Crystal  Symmetry  Functional  Remark  Formation energy [eV/atom]
V<sub>4</sub>Fe<sub>4</sub>Co  I4/mmm  DFT-PBEsol  doubtful: it relaxed to a cell whose proportions differ from the given one's by over 8%  -0.11